Computed values

r2SCANh run on barium cobalt ruthenium hydride BaCoRuH6 [Cc, monoclinic] finished: net magnetic moment = 0.00 μB per atom
r²SCAN run on SiC [F-43m], Pt migration by the interstitial mechanism, 3C, charge +2 finished: migration barrier (in all three dimensions) = 2.33 eV
r2SCAN + spin-orbit coupling run on barium lanthanum copper selenide BaLaCuSe3 [Cmcm, orthorhombic], electron transport finished: Seebeck coefficient at 600 K (doping 1e+18 per cm³) = -533 μV/K, Seebeck coefficient at 600 K (doping 1e+19 per cm³) = -337 μV/K, Seebeck coefficient at 600 K (doping 1e+20 per cm³) = -154 μV/K, Seebeck coefficient at 600 K (doping 1e+21 per cm³) = -41 μV/K
r²SCAN run on Rh-Zn compound Rh7Zn [Fm-3m, cubic] finished: volume = 13.7 Å³ per atom